DFT results

* Cd$_{7}$PbS$_{7}$Se [R3m, No. 160]: DFT-PBEsol unit cell volume (hexagonal axes, 48 atoms) 1255 Å³, volume per atom 26.15 Å³
* Sc$_{2}$Zn$_{2}$O$_{5}$ [P$\bar{3}$m1, No. 164]: r²SCAN+rVV10 unit cell volume 101.6 Å³, number of formula units Z 1
* Sr$_{2}$Ir$_{2}$InSi [P4mm, No. 99]: hybrid DFT (HSE06) unit cell volume 146.6 Å³, number of atoms in the cell 6
* Ca$_{2}$Pt$_{2}$AsP [Pmc2$_{1}$, No. 26]: DFT (r2SCAN) unit cell volume (12 atoms) 246.5 Å³
* KCuUTe$_{3}$ [Cmcm, No. 63]: r²SCAN+rVV10 unit cell volume 755.5 Å³, number of atoms in the cell 24, volume per atom 31.48 Å³
* Ba$_{2}$MgIrO$_{6}$ [Fm$\bar{3}$m, No. 225]: DFT-PBE (remark: not the ground state) unit cell volume 546.5 Å³, number of formula units Z 4
* Cs$_{5}$AuI$_{4}$ [I4/mmm, No. 139]: DFT (r2SCAN) unit cell volume 1145 Å³, number of formula units Z 2, volume per atom 57.24 Å³
* MnFeNiGa [F$\bar{4}$3m, No. 216]: PET-OMat-S (machine-learned potential) unit cell volume 189.8 Å³, number of formula units Z 4, volume per atom 11.86 Å³
* Cu$_{4}$VO$_{4}$ [C2/m, No. 12]: r²SCAN+U unit cell volume (Z = 2) 217.6 Å³
* Cs$_{2}$Cd$_{2}$O$_{3}$ [C2/m, No. 12]: r²SCAN+rVV10 unit cell volume (Z = 2) 292.3 Å³, volume per atom 20.88 Å³
* Ca$_{3}$SeTe$_{2}$ [P$\bar{6}$m2, No. 187]: DFT-PBEsol unit cell volume (6 atoms) 176.7 Å³
* Ti$_{2}$S [P6$_{3}$/mmc, No. 194]: DFT (r2SCAN) unit cell volume (6 atoms) 96.33 Å³
* hexagonal diamond tin [P6$_{3}$/mmc, No. 194]: DFT-PBE unit cell volume 149.2 Å³, number of atoms in the cell 4
* Th3P4-type La$_{3}$Se$_{4}$: DFT (r2SCAN) unit cell volume (Z = 4) 754.0 Å³
* Ti2NbCu6 [P6/mmm]: DFT-PBEsol unit cell volume 116.5 Å³, number of atoms in the cell 9
* GeSc$_{2}$Te$_{4}$ [I$\bar{4}$, No. 82]: vdW-DF-cx unit cell volume 504.4 Å³, number of formula units Z 2, volume per atom 36.03 Å³
* ScMn$_{6}$Ga$_{2}$Ge$_{4}$ [P6/mmm, No. 191]: DFT-PBE unit cell volume (13 atoms) 184.2 Å³
* CsNaSn$_{2}$Sb$_{2}$ [P$\bar{3}$m1, No. 164]: vdW-DF3-opt2 unit cell volume (6 atoms) 207.9 Å³
* tantala [Cmmm, No. 65]: PET-MAD-S 1.6 (machine-learned potential) unit cell volume 193.0 Å³, number of atoms in the cell 14
* ZnIrCa2O6 [C2/m, monoclinic]: DFT (r2SCAN) unit cell volume (20 atoms) 235.1 Å³
* Zr$_{2}$MoSnTe$_{8}$ [P2/m, No. 10]: MACE-MPA-0 (machine-learned potential) (remark: doubtful: it relaxed to a cell whose proportions differ from the given one's by over 8%) unit cell volume 391.5 Å³, number of atoms in the cell 12
* IrPd$_{2}$Al$_{2}$Pb [P4/mmm, No. 123]: DFT (r2SCAN) unit cell volume (6 atoms) 96.60 Å³
* silicon dichloride [Cmcm, No. 63]: r²SCAN+rVV10 unit cell volume 343.7 Å³, number of formula units Z 4
* InGaAl3N5 [R3m]: DFT (r2SCAN) unit cell volume (hexagonal axes) 347.8 Å³, number of formula units Z 3
* 1T-ZrS2 [P-3m1]: r²SCAN+D4 unit cell volume (3 atoms) 69.60 Å³
* Li$_{9}$SiGe$_{2}$ [Immm, No. 71]: DFT (r2SCAN) unit cell volume (Z = 2) 351.0 Å³, volume per atom 14.62 Å³
* Hf$_{2}$Ti$_{2}$V$_{2}$O$_{13}$ [Cmm2, No. 35]: DFT (r2SCAN) unit cell volume (Z = 2) 476.1 Å³
* HfRh$_{4}$Cu$_{2}$Si [P4/mmm, No. 123]: MACE-MPA-0 (machine-learned potential) unit cell volume 111.7 Å³, number of atoms in the cell 8, volume per atom 13.96 Å³
* MgSc$_{2}$Hf [P4/mmm, No. 123]: MS1 unit cell volume (Z = 1) 93.95 Å³
* CaLaFeTaO$_{6}$ [Pc, No. 7]: r²SCAN+U unit cell volume (Z = 2) 252.0 Å³
* CaY$_{4}$Sb$_{4}$Te [P6$_{3}$mc, No. 186]: DFT (r2SCAN) unit cell volume (20 atoms) 613.0 Å³
* Er$_{3}$NiSi$_{3}$ [C2/m, No. 12]: DFT (r2SCAN) unit cell volume (Z = 4) 530.9 Å³